Computed values

When Hf4ZrSSe9 (space group #156) is calculated with HSE06+D3(BJ), the conventional cell volume is 352.0 Å³ and the number of formula units Z is 1.
When TaTi2VO8 (space group Pmmm) is calculated with PBEsol, the conventional cell volume (Z = 1) is 127.6 Å³ and the volume per atom is 10.63 Å³.
We ran SevenNet-0 (machine-learned potential) on akimotoite (MgSiO3) and found that its conventional cell volume (hexagonal axes, 30 atoms) is 272.3 Å³.
We ran r2SCAN on yttrium iron carbide (Y7Fe4C9) (space group #12) and found that its conventional cell volume (40 atoms) is 596.4 Å³.